| formula | space group | system | theory | result |
|---|---|---|---|---|
| monoclinic La4Zn2N | #12 | - | r2SCAN | La–N nearest-neighbor distance 2.53 Å; shortest Zn–Zn bond length 2.79 Å |
| orthorhombic HfZrMoTiO8 | #16 | ε = +1.6% along [010], all other strain components zero | HSE06 | average nearest-neighbor distance ⟨dNN⟩ 1.956 Å; minimum first-shell distance around O 1.867 Å; longest center-to-vertex distance in the O coordination polyhedron 2.181 Å |
| orthorhombic BaMo2O5(SeO3)2 | #36 | - | r2SCAN | Kurtz–Perry effective second-harmonic generation coefficient dKP 4.56 pm/V; d_max for E(2ω) ∥ E(ω) 10.7 pm/V; Miller's delta 0.225 pm/V |
| NaGaO2 | R-3m | - | r2SCAN | wavenumber ν̃ of the most intense IR line 338 1/cm; intensity of the strongest IR band 1562 km/mol; total infrared intensity 2003 km/mol; highest polar longitudinal optical phonon frequency 631 1/cm |
| orthorhombic Gd3SbO7 | #63 | - | r2SCAN | F_vib including zero-point energy at 50 K 60 meV atom⁻¹; F_vib including zero-point energy at 100 K 58 meV atom⁻¹; F_vib including zero-point energy at 200 K 47 meV atom⁻¹; F_vib including zero-point energy at 298 K 28 meV atom⁻¹; F_vib including zero-point energy at 600 K -68 meV atom⁻¹; F_vib including zero-point energy at 1000 K -251 meV atom⁻¹ |
| hexagonal MnAl2Si | #194 | - | r2SCAN | bare conduction-electron plasma energy Ep 3.08 eV; energy of the lowest plasmon mode 19.46 eV; solar absorptance of an opaque sample 56 %; luminous transmittance of a 10 nm thick film 40 %; mean imaginary dielectric constant ε₂ due to interband transitions at wavelengths of 800 to 2500 nm 20 |
| LiRh3 | Imm2 | - | r2SCAN | Li–Rh nearest-neighbor distance 2.56 Å; shortest Rh–Rh bond length 2.61 Å |
| TaNbVRh | P4mm | - | r2SCAN | Ta-site Vzz 0.50 ×10²¹ V/m²; EFG asymmetry (Ta) 0.00; abs(CQ) for Ta 38.5 MHz; highest Ta NQR frequency 8.24 MHz; Nb-site Vzz -0.22 ×10²¹ V/m²; EFG asymmetry (Nb) 0.00 |